Simulation summary

With PET-MAD-S 1.6 (machine-learned potential), we obtain for the sodium indium sulfide NaInS2 (P-3m1) a lowest optical phonon frequency at Γ (imaginary shown as negative) of 98.89 cm⁻¹, a lattice thermal conductivity (κxx + κyy + κzz)/3 at 300 K of 3.021 W/(m·K), an in-plane (⊥ c) lattice thermal conductivity at 300 K of 3.482 W/(m·K), a κL,c(300 K) of 2.097 W/(m·K) and a direction-averaged lattice contribution to the thermal conductivity at 300 K with every element isotopically pure of 3.024 W/(m·K). With r²SCAN+rVV10, we obtain for Ba3Al2Bi4 (C2/c) a CBM effective mass of 0.43 m₀. Calculations on LaNb2Fe9 intermetallic (R-3m) with r²SCAN yield a lanthanum 5d density of states at the Fermi energy per eV per lanthanum atom of 0.34, a lanthanum 4f density of states at the Fermi energy per eV per lanthanum atom of 0.053, a niobium 4d density of states at the Fermi energy per eV per niobium atom of 1.12 and an iron 3d density of states at the Fermi energy per eV per iron atom of 0.55. Calculations on Li on Mg's site in Mg2ZnN2 (I4/mmm) with r²SCAN with HSE06 band edges yield a transition level ε(0/-1) measured from the VBM of 0.08 eV and a transition level ε(0/-1) measured down from the CBM of 1.25 eV. Calculations on SmNiGa2 (Cmmm) with r²SCAN yield an elastic constant C44 of 54.7 GPa, an elastic constant C55 of 41.1 GPa and an elastic constant C66 of 66.6 GPa. With r²SCAN, we obtain for B2CMo3 (Cmmm) a K0 of 328 GPa. Calculations on lutetium niobate(001) (P2/c) (O termination above O and LuNb, from the bulk band edges) with r²SCAN yield a surface ionisation energy of 7.80 eV. Calculations on Ba3Ag4Ga2 intermetallic (C2/m) with r²SCAN yield a closest Ag–Ga contact distance of 2.65 Å and a closest Ba–Ag contact distance of 3.46 Å. Calculations on the barium copper silicide Ba3Cu3Si2 (R-3m) with r²SCAN yield an interband ε2 at 0.5 eV of 16, an interband ε2 at 0.75 eV of 12, an interband ε2 at 1 eV of 14, an interband ε2 at 1.25 eV of 16, an interband ε2 at 1.5 eV of 14 and an interband ε2 at 2 eV of 13. With HSE, we obtain for an iridium dopant on a lanthanum site in a-La2O3 (remark: this method missed its lab check; a learned potential made the glass) a standard deviation of the vertical -2 → -1 trap level above the valence band edge, taken over sites of 0.42 eV. With r²SCAN, we obtain for C2Hf4PS (P-6m2) an elastic constant C11 of 343 GPa, an elastic constant C12 of 90.4 GPa, an elastic constant C13 of 111 GPa, an elastic constant C33 of 370 GPa and an elastic constant C44 of 157 GPa. With SOGGA11, we obtain for WMoNiAl intermetallic (F-43m) (with the lattice vectors of TaMoNiAl) a magnetic moment per atom of 0.00 μB per atom.